{"compound": "radium manganese osmium oxide RaMnOsO6", "space_group": "C2", "method": "r²SCAN+U shifted to the HSE06 gap", "computed onset above band gap [eV]": 0.01, "onset of direct absorption at 10 per μm [eV]": 1.59, "efficiency of an ideal solar cell 0.5 μm thick by direct absorption [%]": 29.1}